Calculated properties

cubic GaP(110)/rhombohedral AlF<sub>3</sub>(10-14) by r²SCAN+rVV10 with HSE06 band edges -> ΔE<sub>v</sub> (GaP relative to AlF<sub>3</sub>) 6.74 eV, ΔE<sub>c</sub> (GaP relative to AlF<sub>3</sub>) -1.79 eV
tetragonal Zn<sub>3</sub>P<sub>2</sub>(101)/α-CaF<sub>2</sub>(111) by r²SCAN+rVV10 with HSE06 band edges -> ΔE<sub>v</sub> (Zn<sub>3</sub>P<sub>2</sub> relative to CaF<sub>2</sub>) 5.98 eV, ΔE<sub>c</sub> (Zn<sub>3</sub>P<sub>2</sub> relative to CaF<sub>2</sub>) -2.34 eV
rhombohedral NaYS<sub>2</sub>(10-14)/antiferroelectric PbZrO<sub>3</sub>(100) by r²SCAN+rVV10 with HSE06 band edges -> ΔE<sub>v</sub> (NaYS<sub>2</sub> relative to PbZrO<sub>3</sub>) -0.30 eV, ΔE<sub>c</sub> (NaYS<sub>2</sub> relative to PbZrO<sub>3</sub>) -0.65 eV
TiO<sub>2</sub>(101) [I4<sub>1</sub>/amd]/zinc-blende BN(110) by r²SCAN+rVV10 with HSE06 band edges -> ΔE<sub>v</sub> (TiO<sub>2</sub> relative to BN) -1.82 eV, ΔE<sub>c</sub> (TiO<sub>2</sub> relative to BN) -4.01 eV
tetragonal Bi<sub>2</sub>O<sub>2</sub>Te(101)/trigonal La<sub>2</sub>O<sub>3</sub>(01-11) by r²SCAN+rVV10 with HSE06 band edges -> ΔE<sub>v</sub> (Bi<sub>2</sub>O<sub>2</sub>Te relative to La<sub>2</sub>O<sub>3</sub>) 2.32 eV, ΔE<sub>c</sub> (Bi<sub>2</sub>O<sub>2</sub>Te relative to La<sub>2</sub>O<sub>3</sub>) -2.75 eV
Fm-3m BaTe(100) on I4/mcm BaTe2(112) by r²SCAN+rVV10 with HSE06 band edges -> ΔE<sub>v</sub> (BaTe relative to BaTe<sub>2</sub>) -0.683 eV, ΔE<sub>c</sub> (BaTe relative to BaTe<sub>2</sub>) 0.281 eV
Fdd2 Ag2O3(010) on Fd-3m Si(100) by r²SCAN+rVV10 with HSE06 band edges -> ΔE<sub>v</sub> (Ag<sub>2</sub>O<sub>3</sub> relative to Si) -0.954 eV, ΔE<sub>c</sub> (Ag<sub>2</sub>O<sub>3</sub> relative to Si) -0.369 eV
cubic Si(110)/orthorhombic Ca<sub>3</sub>SiO(100) by r²SCAN+rVV10 with HSE06 band edges -> ΔE<sub>v</sub> (Si relative to Ca<sub>3</sub>SiO) -0.78 eV, ΔE<sub>c</sub> (Si relative to Ca<sub>3</sub>SiO) -0.21 eV
orthorhombic La<sub>4</sub>O<sub>4</sub>Se<sub>3</sub>(110)/cubic AgSbF<sub>6</sub>(110) by r²SCAN+rVV10 with HSE06 band edges -> ΔE<sub>v</sub> (La<sub>4</sub>O<sub>4</sub>Se<sub>3</sub> relative to AgSbF<sub>6</sub>) 3.10 eV, ΔE<sub>c</sub> (La<sub>4</sub>O<sub>4</sub>Se<sub>3</sub> relative to AgSbF<sub>6</sub>) 2.00 eV
cubic AgBr(110)/cubic Ge(110), lattice match 2 by r²SCAN+rVV10 with HSE06 band edges -> ΔE<sub>v</sub> (AgBr relative to Ge) -1.60 eV, ΔE<sub>c</sub> (AgBr relative to Ge) -0.328 eV
cubic SrS(100)/matlockite-type BaHBr(001) by r²SCAN+rVV10 with HSE06 band edges -> ΔE<sub>v</sub> (SrS relative to BaHBr) 0.83 eV, ΔE<sub>c</sub> (SrS relative to BaHBr) 0.17 eV
P42/mnm MnF2(110) on Pmn21 AgCd2GaS4(100) by r²SCAN+rVV10 with HSE06 band edges -> ΔE<sub>v</sub> (MnF<sub>2</sub> relative to AgCd<sub>2</sub>GaS<sub>4</sub>) -0.65 eV, ΔE<sub>c</sub> (MnF<sub>2</sub> relative to AgCd<sub>2</sub>GaS<sub>4</sub>) 1.95 eV
cubic FeSi(100)/rhombohedral AgScO<sub>2</sub>(01-12) by r²SCAN+rVV10 with HSE06 band edges -> ΔE<sub>v</sub> (FeSi relative to AgScO<sub>2</sub>) 1.48 eV, ΔE<sub>c</sub> (FeSi relative to AgScO<sub>2</sub>) -0.582 eV
I-42d AgInTe2(110) on F-43m AgI(110) by r²SCAN+rVV10 (remark: not checked against measurements) -> ΔE<sub>v</sub> (AgInTe<sub>2</sub> relative to AgI) 0.41 eV, ΔE<sub>c</sub> (AgInTe<sub>2</sub> relative to AgI) -0.75 eV
orthorhombic ZnSiN<sub>2</sub>(100)/cubic Ar(100), lattice match 3 by r²SCAN+rVV10 with HSE06 band edges -> ΔE<sub>v</sub> (ZnSiN<sub>2</sub> relative to Ar) 4.09 eV, ΔE<sub>c</sub> (ZnSiN<sub>2</sub> relative to Ar) -1.44 eV
cubic NaCl(100)/tetragonal InGaAs<sub>2</sub>(001) [zincblende (100)] by r²SCAN+rVV10 with HSE06 band edges -> ΔE<sub>v</sub> (NaCl relative to InGaAs<sub>2</sub>) -3.38 eV, ΔE<sub>c</sub> (NaCl relative to InGaAs<sub>2</sub>) 2.74 eV